HSE06 + SOC run on tetragonal LaBiOS₂, hole transport finished: Seebeck coefficient at 900 K (doping 1e+18 per cm³) = 16 μV/K, Seebeck coefficient at 900 K (doping 1e+19 per cm³) = 361 μV/K, Seebeck coefficient at 900 K (doping 1e+20 per cm³) = 215 μV/K, Seebeck coefficient at 900 K (doping 1e+21 per cm³) = 78 μV/K
r²SCAN run on Li2 O2 [Cmce] finished: electron mass (along c) = 0.98 m_e, electron mass (along b) = 2.0 m_e, electron mass (along a) = 3.1 m_e
r²SCAN run on Ba1 Cu1 S3 Y1 [P2₁/m] finished: shear modulus = 32.8 GPa, Young's modulus = 82.7 GPa, Poisson ratio = 0.26, density = 4.40 g/cm³, hydrostatic bulk modulus = 56.9 GPa, universal anisotropy index = 0.29
r²SCAN run on Ir1 Pt2 Ti1 [P4/mmm] finished: energy of formation = -0.9 eV/atom
r2SCAN+rVV10 run on Cs1 Gd1 S2 [R-3m], at a temperature of 300 K finished: cubic forces at classical thermal displacements percent of harmonic = 20, four phonon percent of heat carrying phonons scattering = 13, tunnelling percent of conductivity = 1
r2SCAN+rVV10 run on C₄H₁₆I₄N₂O₂Pb [P2₁/c] finished: electron mass within layers = 0.25 m_e, electron density of states mass = 1.4 m_e, effective density of conduction states at 300 K = 4e+19 per cm³, distance to the next conduction band = 0.00 eV, hole mass = 0.49 m_e, hole mass within layers = 0.44 m_e
r2SCAN+rVV10 run on Mn1 S5 Sb1 Sn2 [Cmc2₁] finished: sizes of spin moments (with spin-orbit coupling, Mn) = 3.50 μB
r2SCAN+DMFT at 600 K with a fixed double counting, paramagnetic run on Co1 Fe14 Si1 [Cmmm] finished: paramagnet's gap by DMFT = 0.0 eV, largest instantaneous local moment along one axis by DMFT = 2.42 μB, paramagnet's largest lasting local moment along one axis by DMFT = 1.94 μB
r²SCAN run on Sc2IrO6 [P42/mnm] finished: largest atomic moment = 1.10 μB, magnetisation = 0.00 T, lead of parallel spins over the best other order = -67 meV per magnetic atom
HSE06 run on Li2NbO2N [C2/c] finished: calculated least direct gap = 2.21 eV, calculated band gap with spin-orbit coupling = 2.19 eV
r²SCAN run on In3 S5 Tl1 [C2/m] finished: rms displacement along one axis at 0 K (Tl) = 0.051 Å, rms displacement along one axis at 0 K (In) = 0.044 Å, rms displacement along one axis at 0 K (S) = 0.055 Å
r2SCAN+U run on 6H-BaCrO3 [P63/mmc] finished: spin polarisation at Fermi level = -100 %
r²SCAN run on TbCuSnS3 [P21/m] finished: electron density of states mass = 1.0 m_e, effective density of conduction states at 300 K = 2.7e+19 per cm³, distance to the next conduction band = 0.18 eV, hole mass = 1.1 m_e, hole density of states mass = 1.1 m_e, effective density of valence states at 300 K = 2.9e+19 per cm³
r2SCAN+rVV10 run on K3WS4 [Pnma] finished: electrons per atom (filled shells, K 3p) = 6.0, band centre from the valence band top (filled shells, K 3p) = -15.04 eV, electrons per atom (filled shells, W 5d) = 4.7, electrons per atom (filled shells, S 3p) = 4.8, band centre from the valence band top (filled shells, S 3p) = -3.88 eV
r²SCAN run on Pd5Si [Cmcm], Pb substituting for Si, 1 in 6 finished: lattice constant a = 2.936 Å, lattice constant b = 15.77 Å, lattice constant c = 7.758 Å, mean distance from the doped site to its 8 nearest neighbours = 2.682 Å, change in volume per atom = 2.535 %
r²SCAN run on xenotime ErPO₄ finished: isochoric specific heat at 298 K = 0.376 J/(g K)